{"compound": "PdRh2Nb3", "space_group": "P4/mmm", "method": "DFT-r2SCAN", "volume of the unit cell [Å³]": 94.74, "number of formula units Z": 1}
{"compound": "MgYCu2Ga2", "space_group": "P-3m1", "method": "DFT-r2SCAN", "unit cell volume [Å³]": 104.1, "number of atoms in the cell": 6}
{"compound": "Ti15Sr8Ba8GeO48", "space_group": "I4mm", "method": "r2SCANh", "conventional cell volume (Z = 2) [Å³]": 1963}
{"compound": "Mg6ScZr5N12", "space_group": "P2/m", "method": "DFT-r2SCAN", "unit cell volume [Å³]": 273.6, "number of atoms in the cell": 24}
{"compound": "K5Bi2Sb2", "space_group": "C2/m", "method": "DFT-r2SCAN", "unit cell volume (18 atoms) [Å³]": 743.4}
{"compound": "IrRuTiMg", "space_group": "F-43m", "method": "r2SCAN+rVV10", "conventional cell volume [Å³]": 231.4, "number of formula units Z": 4, "volume per atom [Å³]": 14.46}
{"compound": "Li7Zn", "space_group": "Fm-3m", "method": "SevenNet-0 (machine-learned potential)", "cell volume V (32 atoms) [Å³]": 579.3, "volume per atom [Å³]": 18.10}
{"compound": "Sn2Ge5Pb", "space_group": "P3m1", "method": "DFT-r2SCAN", "unit cell volume (8 atoms) [Å³]": 223.3}
{"compound": "δ-hafnium nitride", "method": "DFT (LDA)", "volume of the conventional unit cell [Å³]": 89.23, "number of formula units Z": 4, "volume per atom [Å³]": 11.15}
{"compound": "Sc2Y", "space_group": "I4/mmm", "method": "optB88-vdW", "volume of the conventional unit cell [Å³]": 159.4, "number of formula units Z": 2}
{"compound": "MgSc2", "space_group": "Cmcm", "method": "DFT-HSE06", "conventional cell volume (12 atoms) [Å³]": 288.5, "volume per atom [Å³]": 24.04}
{"compound": "Ni2NpGe2", "space_group": "I4/mmm", "method": "DFT (LDA)", "remark": "not the ground state", "volume of the unit cell [Å³]": 150.9, "number of formula units Z": 2}